First-principles data

## C7H12Li2O11S in P-1, no. 2
r²SCAN+rVV10 results
cell volume per atom: 8.7 Å3/atom